At the DFT-r2SCAN level, Bi4HgNb8Ta18 (P4/mmm) shows an area fraction of the dominant facet family in the Wulff shape of 89 %, a particle flatness (Wulff model) of 14.90, a degree of elongation of the equilibrium particle shape of 1 and a sphericity of the Wulff shape of 0.35.

At the r2SCAN+rVV10 level, Sc4AsS3 (I4/mmm) (remark: 100% if the elements aren't told apart) shows an area fraction of the dominant facet family in the Wulff shape of 66 %.

According to DFT-r2SCAN, Hf4TaRu5 (P4/mmm) (remark: 64% if the elements aren't told apart) has an area fraction of the dominant facet family in the Wulff shape of 39 %.